DFT results

ZnIrZr in Pnma, (210) face; RPBE (remark: on (210), nearest to Ir); RPBE dissociative adsorption energy of CH$_4$ (adjacent fragments): 0.35 eV